DFT results

orthorhombic Cs2TiSe3 (No. 63), under biaxial strain of +2% in the (010) plane by r²SCAN => E_strain 3.657 meV/atom, half-trace of the in-plane stress tensor (compression negative) 0.799 GPa
orthorhombic HfPdSi (No. 62), under biaxial strain of +3% in the (001) plane by PET-MAD-S 1.6 (machine-learned potential) => E_strain 25.77 meV/atom, half-trace of the in-plane stress tensor (compression negative) 8.304 GPa
trigonal B3PAsSb (No. 156), +1.6% strain applied along the [0001] axis by MACE-MPA-0 (machine-learned potential) => E_strain 2.591 meV/atom, σ_uniaxial (tensile > 0) 3.494 GPa
Nb4Co3Ni3Cu2 (Pm), +0.8% biaxial strain in the (001) plane by HSE06 => E_strain 1.680 meV/atom, half-trace of the in-plane stress tensor (compression negative) 2.707 GPa